First-principles data

Within r2SCAN + spin-orbit coupling, triclinic C12H12N4O4Zn (P-1, No. 2) is found to have a spin splitting of the valence band of 0.00 meV, a coefficient α of the SOC-induced valence-band spin splitting of 0.00 eV Å, a CB spin splitting of 0.00 meV and a spin-splitting coefficient α_CB of 0.00 eV Å. rhombohedral Ca2SeAt2 (R-3m, No. 166) was studied in r2SCAN + spin-orbit coupling, where its spin splitting of the valence band equals 0.00 meV, its coefficient α of the SOC-induced valence-band spin splitting equals 0.00 eV Å, its CB spin splitting equals 0.00 meV and its spin-splitting coefficient α_CB equals 0.00 eV Å. triclinic AgBiP2S6 (P-1, No. 2) was studied in r2SCAN + spin-orbit coupling, where its spin splitting of the valence band equals 0.00 meV, its coefficient α of the SOC-induced valence-band spin splitting equals 0.00 eV Å, its CB spin splitting equals 0.00 meV and its spin-splitting coefficient α_CB equals 0.00 eV Å. Within r2SCAN + spin-orbit coupling, monoclinic cerium uranium oxide CeUO5 (C2/c, No. 15) is found to have a spin splitting of the valence band of 0.00 meV, a coefficient α of the SOC-induced valence-band spin splitting of 0.00 eV Å, a CB spin splitting of 0.00 meV and a spin-splitting coefficient α_CB of 0.00 eV Å. Within r2SCAN + spin-orbit coupling, LiInAs2O7 (C2) is found to have a spin splitting of the valence band of 0.00 meV and a CB spin splitting of 0.00 meV. monoclinic potassium sodium neptunium oxide K3Na2NpO6 (C2/m, No. 12) was studied in r2SCAN + spin-orbit coupling, where its spin splitting of the valence band equals 0.00 meV, its coefficient α of the SOC-induced valence-band spin splitting equals 0.00 eV Å, its CB spin splitting equals 0.00 meV and its spin-splitting coefficient α_CB equals 0.00 eV Å. Within r2SCAN + spin-orbit coupling, tetragonal radium yttrium palladium oxide RaY2PdO5 (P4/mbm, No. 127) is found to have a spin splitting of the valence band of 0.00 meV, a coefficient α of the SOC-induced valence-band spin splitting of 0.00 eV Å, a CB spin splitting of 0.00 meV and a spin-splitting coefficient α_CB of 0.00 eV Å. tetragonal stannous selenide (I4/m, No. 87) was studied in r2SCAN + spin-orbit coupling, where its spin splitting of the valence band equals 0.00 meV, its coefficient α of the SOC-induced valence-band spin splitting equals 0.00 eV Å, its CB spin splitting equals 0.00 meV and its spin-splitting coefficient α_CB equals 0.00 eV Å. Within r2SCAN + spin-orbit coupling, (H3O)PF6 (P-1) is found to have a spin splitting of the valence band of 0.00 meV, a coefficient α of the SOC-induced valence-band spin splitting of 0.00 eV Å, a CB spin splitting of 0.00 meV and a spin-splitting coefficient α_CB of 0.00 eV Å. orthorhombic Y2ScSbO7 (Imma, No. 74) was studied in r2SCAN + spin-orbit coupling, where its spin splitting of the valence band equals 0.00 meV, its coefficient α of the SOC-induced valence-band spin splitting equals 0.00 eV Å, its CB spin splitting equals 0.00 meV and its spin-splitting coefficient α_CB equals 0.00 eV Å. Within r2SCAN + spin-orbit coupling, orthorhombic silver scandium aluminum selenide Ag2ScAlSe4 (Pmn21, No. 31) is found to have a spin splitting of the valence band of 5 meV and a CB spin splitting of 0.00 meV. Within r2SCAN + spin-orbit coupling, NaNbS2 (P63/mmc) is found to have a spin splitting of the valence band of 0.00 meV, a coefficient α of the SOC-induced valence-band spin splitting of 0.00 eV Å, a CB spin splitting of 0.00 meV and a spin-splitting coefficient α_CB of 0.00 eV Å. Within r2SCAN + spin-orbit coupling, CsRb2K3F6 (C2/m) is found to have a spin splitting of the valence band of 0.00 meV, a coefficient α of the SOC-induced valence-band spin splitting of 0.00 eV Å, a CB spin splitting of 0.00 meV and a spin-splitting coefficient α_CB of 0.00 eV Å. Within r2SCAN + spin-orbit coupling, double perovskite Sr2CaMoO6 is found to have a spin splitting of the valence band of 0.00 meV, a coefficient α of the SOC-induced valence-band spin splitting of 0.00 eV Å, a CB spin splitting of 0.00 meV and a spin-splitting coefficient α_CB of 0.00 eV Å. Within r2SCAN + spin-orbit coupling, triclinic (C4H4N2)(C6H2O2F4) (P-1, No. 2) is found to have a spin splitting of the valence band of 0.00 meV, a coefficient α of the SOC-induced valence-band spin splitting of 0.00 eV Å, a CB spin splitting of 0.00 meV and a spin-splitting coefficient α_CB of 0.00 eV Å. triclinic C7H4N2F2 (P-1, No. 2) was studied in r2SCAN + spin-orbit coupling, where its spin splitting of the valence band equals 0.00 meV, its coefficient α of the SOC-induced valence-band spin splitting equals 0.00 eV Å, its CB spin splitting equals 0.00 meV and its spin-splitting coefficient α_CB equals 0.00 eV Å. monoclinic Mg3TeSe2 (Cc, No. 9) was studied in r2SCAN + spin-orbit coupling, where its spin splitting of the valence band equals 0.00 meV and its CB spin splitting equals 0.00 meV. orthorhombic BaReO4Cl (Pmn21, No. 31) was studied in r2SCAN + spin-orbit coupling, where its spin splitting of the valence band equals 0.00 meV and its CB spin splitting equals 0.00 meV. orthorhombic lanthanum yttrium gallium oxide LaYGa2O6 (Pmc21, No. 26) was studied in r2SCAN + spin-orbit coupling, where its spin splitting of the valence band equals 0.00 meV and its CB spin splitting equals 0.00 meV. Within r2SCAN + spin-orbit coupling, tetragonal Cs2CaGeI6 (P4/mmm, No. 123) is found to have a spin splitting of the valence band of 0.00 meV, a coefficient α of the SOC-induced valence-band spin splitting of 0.00 eV Å, a CB spin splitting of 0.00 meV and a spin-splitting coefficient α_CB of 0.00 eV Å. orthorhombic potassium zinc orthophosphate (Pna21, No. 33) was studied in r2SCAN + spin-orbit coupling, where its spin splitting of the valence band equals 0.00 meV and its CB spin splitting equals 0.00 meV. Within r2SCAN + spin-orbit coupling, monoclinic C4H6O3 (P21/c, No. 14) is found to have a spin splitting of the valence band of 0.00 meV, a coefficient α of the SOC-induced valence-band spin splitting of 0.00 eV Å, a CB spin splitting of 0.00 meV and a spin-splitting coefficient α_CB of 0.00 eV Å. orthorhombic NaLaSiO4 (Pnma, No. 62) was studied in r2SCAN + spin-orbit coupling, where its spin splitting of the valence band equals 0.00 meV, its coefficient α of the SOC-induced valence-band spin splitting equals 0.00 eV Å, its CB spin splitting equals 0.00 meV and its spin-splitting coefficient α_CB equals 0.00 eV Å. BeS (P42/mnm) was studied in r2SCAN + spin-orbit coupling, where its spin splitting of the valence band equals 0.00 meV, its coefficient α of the SOC-induced valence-band spin splitting equals 0.00 eV Å, its CB spin splitting equals 0.00 meV and its spin-splitting coefficient α_CB equals 0.00 eV Å.